Calculated properties

Calculations on RbKSn4 (Cm) (compare: mixture) with RPBE against the same mixture yield an energy above the competing-phase mixture (RPBE) of 44 meV per atom.
Calculations on TiMoB4 (P6/mmm) (compare: mixture) with RPBE against the same mixture yield an energy above the competing-phase mixture (RPBE) of 64 meV per atom.
With RPBE against the same mixture, we obtain for Bi4O5Se (P2/c) (compare: mixture) an energy above the competing-phase mixture (RPBE) of 14 meV per atom.
With RPBE against the same mixture, we obtain for BaSn3 (P63/mmc) (compare: mixture) an energy above the competing-phase mixture (RPBE) of -9 meV per atom.
With RPBE against the same mixture, we obtain for orthorhombic LuFeO3 (Pnma) (compare: mixture) an energy above the competing-phase mixture (RPBE) of 39 meV per atom.
Calculations on SrCoSi3 (I4mm) (compare: mixture) with RPBE against the same mixture yield an energy above the competing-phase mixture (RPBE) of 70 meV per atom.
Calculations on CsCu3Se2 (P-3m1) (compare: mixture) with RPBE against the same mixture yield an energy above the competing-phase mixture (RPBE) of -86 meV per atom.
With RPBE against the same mixture, we obtain for TaSiSb (P4/nmm) (compare: mixture) an energy above the competing-phase mixture (RPBE) of 93 meV per atom.